## Co2F6K (Cm, No. 8)
r2SCAN+U results
calculated density: 3.26 g/cm3
formation energy ΔEcp relative to the most competing phases: 40 meV/atom

## GeS4Ta (P3m1, No. 156)
r2SCAN+rVV10 results
calculated density: 5.36 g/cm3
formation energy ΔEcp relative to the most competing phases: 63 meV/atom
atomization energy per atom: 4.86 eV per atom
N(EF): 0.30 per eV per atom